[GGA-PBEsol] InGaAl2N4 (P3m1), -0.5% uniaxial strain along [1-100]: hole mass (harmonic mean over directions) = 0.678 m_e, energy relative to the unstrained cell = 0.252 meV/atom, uniaxial stress, positive in tension = -1.253 GPa
[r²SCAN] gold(I) sulfide (Au2S) (No. 224), under 1 GPa: hole mass (harmonic mean over directions) = 0.469 m_e
[GGA-PBEsol] calcium molybdate (CaMoO4) (No. 141) (remark: doubtful): hole mass (harmonic mean over directions) = 8.699 m_e
[GGA-PBEsol] half-Heusler HfNiSi: hole mass (harmonic mean over directions) = 0.711 m_e, shear modulus (Hill average) = 95.11 GPa, Young's modulus (Hill average) = 240.1 GPa, elastic constant C11 = 295.7 GPa, elastic constant C12 = 104.4 GPa
[DFT-LDA] Hf3Se5S (No. 157): hole mass (harmonic mean over directions) = 0.300 m_e
[DFT-LDA] Zn2STe (No. 115): hole mass (harmonic mean over directions) = 0.223 m_e
[GFN1-xTB (tight binding)] B2NP (No. 156), ε_biax = -1.5% in the (0001) plane: hole mass (harmonic mean over directions) = 0.367 m_e, energy relative to the unstrained cell = 6.597 meV/atom, mean in-plane stress, positive in tension = -8.113 GPa
[DFT-LDA] Al4PAsSb2 (I-42m): hole mass (harmonic mean over directions) = 0.207 m_e
[GGA-PBEsol] HfNiGe (F-43m), -2.4% biaxial strain in the (001) plane: hole mass (harmonic mean over directions) = 0.519 m_e, energy relative to the unstrained cell = 18.61 meV/atom, mean in-plane stress, positive in tension = -7.874 GPa
[GGA-PBE] InI (Cmcm): hole mass (harmonic mean over directions) = 0.279 m_e
[r²SCAN] zinc-blende GaP (F-43m), -0.5% biaxial strain in the (001) plane: hole mass (harmonic mean over directions) = 0.228 m_e, energy relative to the unstrained cell = 0.483 meV/atom, mean in-plane stress, positive in tension = -0.767 GPa [expt.: unstrained GaP (F-43m): hole mass = 0.5 m_e (mean value)]
[GLLB-SC] aluminum nitride (AlN): hole mass (harmonic mean over directions) = 0.727 m_e
[GGA-PBE] rhombohedral LaAlO3 (R-3c) (remark: doubtful): hole mass (harmonic mean over directions) = 1.665 m_e
[r²SCAN+rVV10] W2S3Se (No. 8), 2D sheet, 1 ML: hole mass (harmonic mean over directions) = 0.427 m_e
[r²SCAN] MgZnO2 (P3m1), +4.5% uniaxial strain along [0001] (remark: doubtful): hole mass (harmonic mean over directions) = 0.881 m_e
[AM05] K2ClBr (No. 99): hole mass (harmonic mean over directions) = 1.270 m_e